Simulation summary

Q: What does r2SCAN meta-GGA give for Ni2VSn [Cmcm]?
A: The unit cell volume is 249.8 Å³, the number of formula units Z is 4 and the volume per atom is 15.61 Å³.

Q: What does HSE06+D3 give for AgScS2 [R3m]?
A: The unit-cell volume (hexagonal axes, 12 atoms) is 239.8 Å³.

Task: estimate the r2SCAN0 result for cubic GaV4Se8.
Answer: cell volume (Z = 4) 1127 Å³

Task: estimate the SevenNet-l3i5 (machine-learned potential) result for Zr3Rh2PdAlIn2 [Amm2].
Answer: unit cell volume 346.1 Å³ and number of atoms in the cell 18